Compound & Symmetry & Theory & Result \\
\hline
NaScSe2 & #141 & PET-MAD-S 1.6 (machine-learned potential) & cell volume V (Z = 4) 359.1 Å³ \\
ScAlSn & I4/mmm & PET-OMat-S (machine-learned potential) & cell volume V (12 atoms) 256.1 Å³ \\